Simulation summary

rhombohedral NaAcPo2 [#166] | r2SCAN+rVV10 shifted to the HSE06 gap | theoretical offset of the absorption onset above the band gap 0.46 eV | direct absorption edge (α = 10 μm⁻¹) 2.52 eV | α at 589 nm (direct transitions only) 0.00 per μm | ideal solar cell efficiency for a 0.5 μm thick absorber with direct absorption only 11.8 %
hexagonal Pd6InSb2 [#189] | DFT (r2SCAN) | perceptual lightness L* 81 | a* coordinate in CIELAB color space 0.00 | b* value 8 | C* (CIELAB color) 8
rhombohedral LaMoN2 [#166] | DFT (r2SCAN) | volume 13.0 Å^3/atom
interface between largely disordered Au3Ba and ZrO2, with 7 interfacial O atoms per nm² | r2SCAN with HSE06 band edges (remark: a learned potential made the glass; doubtful) | Φ_Bp 2.407 eV
NaAgCdSnO4 [I-4] | hybrid DFT (HSE06) (remark: without LO-TO splitting) | highest optical phonon frequency at Γ 664 cm⁻¹
chalcopyrite AgInS2 [I-42d], -1.5% uniaxial strain along [110] | DFT-PBEsol (remark: doubtful: the gap is so narrow that the bands may be inverted) | conduction-band effective mass 0.06 m₀
spinel CoRh2S4, (311) facet, outermost layer 3 S, subsurface S, from the bulk band edges | hybrid DFT (HSE06) | conduction band minimum below the vacuum level 5.09 eV
Sr3Sn2O7 [Cmcm] | DFT (r2SCAN) | hole effective mass along b 3.2 m₀ | c-axis hole mass m_h,c 5.9 m₀ | hole effective mass along a 30 m₀
rhombohedral Ca3GeCl8 [#166] | r2SCAN+rVV10 | E_hull 43 meV/atom | E_coh 4.07 eV/atom | mass per unit volume 2.46 g/cm³
tetragonal MgMn4Rh5 [#123] | DFT (r2SCAN) | maximum local spin magnetic moment μ_spin within a sphere 3.74 μB
HfCoNiSi3 [R3m], -1% biaxial strain in the (0001) plane | PET-OMAD-S (machine-learned potential) | strain energy 1.869 meV/atom | avg. in-plane stress (+ = tension) -2.177 GPa
tetragonal BaCo2B2 [#139] | DFT (r2SCAN) | Ba 5p orbital occupancy per atom 5.9 | centroid of the occupied Ba 5p PDOS (E_F = 0) -13.63 eV | Co 3d orbital occupancy per atom 7.9 | centroid of the occupied Co 3d PDOS (E_F = 0) -2.22 eV | B 2p orbital occupancy per atom 2.7 | centroid of the occupied B 2p PDOS (E_F = 0) -3.19 eV
Ag2Ti4O9 [C2/m], O vacancy, site 4i at 0.48 0 0.14 | DD-RSH-CAM | (+2/0) CTL above the VBM 2.31 eV | (+2/0) CTL below the CBM 1.94 eV | (0/−1) CTL above the VBM 2.86 eV
monoclinic ZnInGaTe2Se2 [#5] | r2SCAN with spin–orbit coupling | electrical conductivity per relaxation time σ/τ of the undoped material at 600 K 2.5e-05 ×10¹⁸ per Ω m s | electrical conductivity per relaxation time σ/τ of the undoped material at 900 K 0.0026 ×10¹⁸ per Ω m s
melt-quenched amorphous Si0.65Mg0.35O0.567N0.722 | r2SCAN+rVV10 (remark: a learned potential made the glass) | Cahill–Pohl κ_min at 300 K 1.4 W/m-K | high-T Cahill-Watson-Pohl minimum thermal conductivity 2.0 W/m-K | longitudinal elastic wave speed 8.46 km/s | shear wave velocity 4.82 km/s
BiF5 [I4/m], holes | r2SCAN with spin–orbit coupling (remark: The holes are so heavy that they may hop rather than move in bands, which the calculation assumes) | Seebeck coefficient α for a doping density of 1e+18/cm³ at 900 K 935 μV K⁻¹ | Seebeck coefficient α for a doping density of 1e+19/cm³ at 900 K 737 μV K⁻¹ | Seebeck coefficient α for a doping density of 1e+20/cm³ at 900 K 538 μV K⁻¹ | Seebeck coefficient α for a doping density of 1e+21/cm³ at 900 K 340 μV K⁻¹